We ran r2SCAN+rVV10 on Ni5GeAl in #123 and found that its volume of the unit cell is 83.27 Å³ and its number of atoms in the cell is 7. We ran PBEsol on MgPt2Ga in #69 and found that its conventional cell volume (Z = 4) is 236.6 Å³. When Cd5ZnSe6 in #12 is calculated with r2SCAN, the unit cell volume is 546.2 Å³ and the number of atoms in the cell is 24. When Cr3Al4 in I4/mmm is calculated with PET-OMat-S (machine-learned potential), the cell volume V is 190.1 Å³ and the number of formula units Z is 2. When Heusler Ni2MnSn in Fm-3m is calculated with PBE0, the unit-cell volume is 221.6 Å³ and the number of atoms in the cell is 16. We ran r2SCAN on LaPaV2O8 in I-4 and found that its unit cell volume is 308.2 Å³ and its number of atoms in the cell is 24. We ran PET-OMat-S (machine-learned potential) on LiNbIrIn in #216 and found that its unit cell volume (16 atoms) is 258.3 Å³. We ran r2SCAN on CuAlSnS4 in #74 and found that its conventional cell volume is 531.2 Å³, its number of atoms in the cell is 28 and its volume per atom is 18.97 Å³. When PtGa15Sn8O32 in #1 is calculated with r2SCAN, the unit cell volume is 833.3 Å³ and the number of atoms in the cell is 56. When LiMgScF6 in #102 is calculated with r2SCAN, the conventional cell volume (18 atoms) is 204.3 Å³ and the volume per atom is 11.35 Å³. When Hg3In2O6 in #193 is calculated with r2SCAN, the unit cell volume (22 atoms) is 382.1 Å³. We ran r2SCAN on CoPtRu2Si5 in #156 and found that its unit cell volume is 131.6 Å³ and its number of formula units Z is 1. We ran rVV10 on Sb4Se4I3Cl in #8 and found that its unit cell volume is 785.5 Å³ and its number of formula units Z is 2. We ran PBE on BVO in #11 and found that its volume of the unit cell is 196.4 Å³ and its number of atoms in the cell is 12. We ran PBEsol on MoAs in P-6m2 and found that its volume of the conventional unit cell is 31.71 Å³ and its number of atoms in the cell is 2. We ran r2SCAN on Rh6PdCu in #12 and found that its unit cell volume (16 atoms) is 218.0 Å³. We ran r2SCAN on CsHgBi in #11 and found that its unit cell volume (Z = 2) is 281.0 Å³. We ran PBE on Sc8Rh7 in #221 and found that its volume of the conventional unit cell is 268.1 Å³ and its number of formula units Z is 1. When AgAsO3 in #148 is calculated with PBEsol, the unit cell volume (hexagonal axes, Z = 6) is 357.4 Å³. When ScHf2Sb in #63 is calculated with r2SCAN, the unit cell volume (16 atoms) is 367.4 Å³. We ran MACE-MPA-0 (machine-learned potential) on Ag6O2ClBr in Cmmm (remark: doubtful) and found that its volume of the conventional unit cell is 373.5 Å³, its number of atoms in the cell is 20 and its volume per atom is 18.67 Å³. We ran PBEsol on GeSc2SeTe3 in #44 and found that its volume of the conventional unit cell (Z = 2) is 371.8 Å³. When Ag5Al3 in P4/mmm is calculated with MS-B86bl, the unit cell volume is 130.4 Å³ and the number of formula units Z is 1. We ran r2SCAN on SnCd4SeTe4 in Fmmm and found that its volume of the unit cell (40 atoms) is 1114 Å³. We ran MACE-MPA-0 (machine-learned potential) on BWO in #41 and found that its cell volume (36 atoms) is 525.6 Å³. When Co2AgNi6Cu6 in #42 is calculated with PBEsol, the unit cell volume is 671.0 Å³ and the number of formula units Z is 4. We ran r2SCAN on Sr3Pt4Cd7 in C2/m and found that its unit cell volume is 648.8 Å³, its number of formula units Z is 2 and its volume per atom is 23.17 Å³. When Sr2Mg2ZnAu3Al4 in Cm is calculated with r2SCAN, the volume of the unit cell (24 atoms) is 517.2 Å³ and the volume per atom is 21.55 Å³. We ran r2SCAN on SrNiTiS3 in #11 and found that its unit cell volume is 226.9 Å³, its number of formula units Z is 2 and its volume per atom is 18.91 Å³. When Ce3Pd3Bi4 in #220 is calculated with SCAN, the unit cell volume (Z = 4) is 985.6 Å³. When YCo in #63 is calculated with PBEsol, the unit cell volume is 153.9 Å³ and the number of atoms in the cell is 8. We ran PBEsol on Ga4N3As in #156 and found that its unit-cell volume (Z = 1) is 109.9 Å³.